Computed values

According to r2SCAN, U2N2Se (P-3m1, No. 164) has a volume of the conventional unit cell (Z = 1) of 89.55 Å³.
At the r2SCAN level, Y2PdGe (P21/m) shows a volume of the conventional unit cell (Z = 2) of 184.0 Å³ and a volume per atom of 23.00 Å³.
At the optB88-vdW level, ZnCdI4 (P222_1, No. 17) shows a volume of the conventional unit cell of 468.6 Å³, a number of formula units Z of 2 and a volume per atom of 39.05 Å³.
At the r2SCAN level, scheelite-type LuVO4 (I4_1/a, No. 88) shows a volume of the conventional unit cell (24 atoms) of 273.3 Å³.
At the r2SCAN level, Ni4SnGe2Si (Pm, No. 6) shows a volume of the conventional unit cell of 110.9 Å³ and a number of formula units Z of 1.
At the PET-OMAD-S (machine-learned potential) level, TaNb5P6 (Pmm2, No. 25) shows a volume of the conventional unit cell (12 atoms) of 186.2 Å³ and a volume per atom of 15.52 Å³.
According to r2SCAN, RbRhF6 (R-3m) has a volume of the conventional unit cell (hexagonal axes, 24 atoms) of 386.2 Å³ and a volume per atom of 16.09 Å³.
At the rVV10 level, ZrSe2 (P6_3mc, No. 186) shows a volume of the conventional unit cell of 158.5 Å³, a number of atoms in the cell of 6 and a volume per atom of 26.41 Å³.
According to EAM (force field), Ti3CuAl2 (P2/m, No. 10) has a volume of the conventional unit cell of 98.64 Å³ and a number of atoms in the cell of 6.
At the PBEsol level, SrCO3 (R3m) shows a volume of the conventional unit cell (hexagonal axes, Z = 3) of 189.6 Å³.
At the AM05 level, La2GaTe (Cmcm, No. 63) shows a volume of the conventional unit cell of 487.6 Å³ and a number of formula units Z of 4.
According to PET-OMat-S+D3(BJ) (machine-learned potential), In3PAs2 (P3m1, No. 156) has a volume of the conventional unit cell of 165.4 Å³ and a number of atoms in the cell of 6.
At the r2SCAN level, La2O2(CN2) (P63/mmc) shows a volume of the conventional unit cell of 232.8 Å³ and a number of atoms in the cell of 14.
At the PBEsol level, Rb5KAsBi (P3m1, No. 156) shows a volume of the conventional unit cell of 361.9 Å³, a number of formula units Z of 1 and a volume per atom of 45.24 Å³.
At the r2SCAN level, Sr3LaGa2Ir2As2O6 (P4mm, No. 99) shows a volume of the conventional unit cell (Z = 1) of 247.5 Å³.
According to r2SCAN, RbTi2N3 (P-3m1, No. 164) has a volume of the conventional unit cell of 73.80 Å³, a number of formula units Z of 1 and a volume per atom of 12.30 Å³.